{"compound": "TbPtP", "space_group": "P-6m2", "method": "DFT-r2SCAN", "remark": "4f levels left out", "E above hull [meV per atom]": 0.0, "DOS at EF [per eV per atom]": 0.37, "bare Sommerfeld coefficient [mJ/(mol K²)]": 2.64, "density ρ [g/cm³]": 11.17, "SOC-corrected formation energy [eV per atom]": -1.512}
{"compound": "Cd₂Ga₂Sr", "space_group": "I4/mmm", "method": "DFT-r2SCAN", "E above hull [meV per atom]": 0.0, "atomization energy per atom [eV per atom]": 2.33, "DOS at EF [per eV per atom]": 0.32, "bare Sommerfeld coefficient [mJ/(mol K²)]": 3.80, "density ρ [g/cm³]": 6.41}
{"compound": "Al₂AuGaYb", "space_group": "I4mm", "method": "DFT-r2SCAN", "E above hull [meV per atom]": 0.0, "atomization energy per atom [eV per atom]": 3.75, "DOS at EF [per eV per atom]": 0.50, "bare Sommerfeld coefficient [mJ/(mol K²)]": 5.95, "density ρ [g/cm³]": 8.51, "SOC-corrected formation energy [eV per atom]": -0.676}
{"compound": "Ba6PdSb2N", "space_group": "P21/c", "method": "r²SCAN+rVV10", "E above hull [meV per atom]": 104, "atomization energy per atom [eV per atom]": 3.74, "DOS at EF [per eV per atom]": 0.22, "bare Sommerfeld coefficient [mJ/(mol K²)]": 5.2, "density ρ [g/cm³]": 5.31, "SOC-corrected formation energy [eV per atom]": -0.918}
{"compound": "AlSi₂Sr", "space_group": "Pnma", "method": "DFT-r2SCAN", "E above hull [meV per atom]": 89, "atomization energy per atom [eV per atom]": 3.97, "DOS at EF [per eV per atom]": 0.21, "bare Sommerfeld coefficient [mJ/(mol K²)]": 1.92, "density ρ [g/cm³]": 3.24}
{"compound": "Ba₆Cu₉O₂₀Y₃", "space_group": "P1̄", "method": "DFT-r2SCAN", "E above hull [meV per atom]": 12, "atomization energy per atom [eV per atom]": 5.14, "DOS at EF [per eV per atom]": 0.14, "bare Sommerfeld coefficient [mJ/(mol K²)]": 12.2, "density ρ [g/cm³]": 6.27}
{"compound": "Fe₂Pd₈Pt", "space_group": "C2/m", "method": "DFT-r2SCAN", "E above hull [meV per atom]": 24, "atomization energy per atom [eV per atom]": 4.48, "DOS at EF [per eV per atom]": 0.61, "bare Sommerfeld coefficient [mJ/(mol K²)]": 15.9, "density ρ [g/cm³]": 11.98, "SOC-corrected formation energy [eV per atom]": -0.131}
{"compound": "Ag2SbTe2Se", "space_group": "Cmc21", "method": "r²SCAN+rVV10", "E above hull [meV per atom]": 115, "atomization energy per atom [eV per atom]": 2.83, "DOS at EF [per eV per atom]": 0.60, "bare Sommerfeld coefficient [mJ/(mol K²)]": 8.46, "density ρ [g/cm³]": 6.35, "SOC-corrected formation energy [eV per atom]": -0.026}